First-principles data

| Compound | Case | Functional | MLIP hydrogen interstitial migration energy for three-dimensional diffusion [eV] |
|---|---|---|---|
| pyrochlore Sm2Ge2O7 | ion: H, by: interstitial, directions: 3 | a learned potential (on structures that it relaxed and DFT didn't) | 0.88 |